formula  space group  method  total magnetic moment [μB/formula unit]
trigonal TlAgZn14S16  #156  r²SCANh  0.00